First-principles data

Compound; Symmetry; System; Theory; Result
Te2SO7; Pmn21, #31; -; r2SCAN+rVV10; "percentage lattice strain Δa/a at 1% volume dilatation 0.06; Δb/b (%) per 1% ΔV/V 0.44; Δc/c (%) per 1% ΔV/V 0.50"
cesium potassium palladium germanide CsKPdGe2; P-6m2, #187; -; MACE-MPA-0 (machine-learned potential); lowest zone-center optical phonon frequency (negative if imaginary) -27.86 cm^-1
Y-Rh-Sn compound YRh2Sn; I4/mmm, #139; -; r²SCAN; bulk modulus B 149 GPa
LaY2RhPd2Si3; Amm2, #38; -; r²SCAN; electronic DOS in a window of about ±0.2 eV centered on the Fermi energy 0.408 states/eV per atom
Ho-Pd-Pb compound Ho2Pd2Pb; P4/mbm, #127; -; r²SCAN; bulk resistivity times mean free path along the axis where the product is largest 19.0 ×10⁻¹⁶ Ω m²
barium calcium oxide BaCaO2; Pnma, #62; temperature: 300 K; r²SCAN; "lattice heat conductivity 3.7 W/mK; monoisotopic lattice thermal conductivity 3.7 W/mK; polycrystalline lattice thermal conductivity (100 nm grain size) 2.7 W/mK; lattice thermal diffusivity 1.8 mm²/s; constant-volume volumetric heat capacity ρc_v 2.08 MJ/(m³ K); heat-capacity-weighted relative anharmonic linewidth (% of phonon frequency) 2.8"
gold indium germanide Au14InGe; Amm2, #38; -; r²SCAN; "Au 5d projected DOS at the Fermi level (states/eV per Au atom) 0.075; In 5s projected DOS at the Fermi level (states/eV per In atom) 0.10; In 5p projected DOS at the Fermi level (states/eV per In atom) 0.32; Ge 4s projected DOS at the Fermi level (states/eV per Ge atom) 0.067; Ge 4p projected DOS at the Fermi level (states/eV per Ge atom) 0.41"
bismuth ruthenium selenide BiRuSe; P21/c, #14; -; r²SCAN; single-crystal elastic constant C46 -20.0 GPa